Calculated properties

r2SCAN+rVV10 run on monoclinic BiPaSe4 [P2/m, monoclinic] finished: formation energy = -1.05 eV/atom
HSE06 hybrid DFT run on triclinic Ca3Ag3Ga [P-1, triclinic] finished: DOS near EF (about ±0.4 eV) = 0.479 states/eV per atom